DFT results

crystal & space group & system & theory & remark & result \\
\hline
Li3Hg2SbO6 & C2/m & - & r2SCAN & - & mean Bader basin volume (Li) 3.4 Å³; mean Bader basin volume (Hg) 18.0 Å³; mean Bader basin volume (Sb) 8.9 Å³; mean Bader basin volume (O) 14.3 Å³ \\
trigonal Nb₃Co₂Cu & P3̄m1, No. 164 & - & PET-OMat-S (machine-learned potential) & without LO-TO splitting & highest zone-center phonon frequency 249 cm-1 \\
triclinic calcium manganese pyrophosphate & P1̄, No. 2 & - & r²SCAN+U & - & log moment slope with log volume 0.01; hydrostatic bulk modulus 62.8 GPa \\
Ge(SeO3)2 & P21/c & at 300 K & r2SCAN & - & lattice thermal conductivity within one 100 nm grain (a) 8.6 W/(m K); lattice thermal conductivity within one 100 nm grain (b) 3.9 W/(m K); lattice thermal conductivity within one 100 nm grain (c) 6.4 W/(m K) \\
Tl2ZnCoF6 & Fm-3m & - & r²SCAN+U & - & energy above hull 2 meV/atom; density 7.63 g/cm³; formation energy with spin-orbit coupling -2.244 eV/atom \\
monoclinic ordered Ga₁.₅Al₁.₅O₄ & Cm, No. 8 & - & r²SCAN, quasi-harmonic to first order & - & mean Grüneisen parameter at 300 K by r2SCAN 0.73; thermal pressure coefficient at 300 K by r2SCAN 1.93 MPa/K \\
orthorhombic MgCd₄S₂Se₃ & Imm2, No. 44 & - & DD-RSH-CAM & - & calculated band gap 2.47 eV \\
Sr2Ca2BiSbO & I4mm & - & r²SCAN+rVV10 and r²SCAN & - & elastic constant (C11) 98.9 GPa; elastic constant (C12) 31.5 GPa; elastic constant (C13) 23.4 GPa; elastic constant (C33) 88.2 GPa; elastic constant (C44) 28.2 GPa; elastic constant (C66) 52.0 GPa \\
triclinic C₁₆H₁₅NO & P1, No. 1 & - & r²SCAN+rVV10 & - & elastic constant (C24) 1.1 GPa; elastic constant (C25) -1.3 GPa; elastic constant (C26) -1.1 GPa; elastic constant (C34) 0.3 GPa; elastic constant (C35) -0.6 GPa; elastic constant (C36) 0.2 GPa \\
tetragonal Ti₅Mn₄Al & P4/mmm, No. 123 & - & r2SCAN & - & field gradient Vzz (Al) -0.51 ×10²¹ V/m²; field gradient's asymmetry (Al) 0.00; quadrupole coupling size (Al) 1.80 MHz; highest NQR line (Al) 0.539 MHz \\
orthorhombic Hf₂Sn & Pnma, No. 62 & - & r2SCAN & - & bulk modulus 121 GPa \\
Cr2TiO4 & I41/amd & - & r²SCAN+U & - & formation energy -2.43 eV/atom \\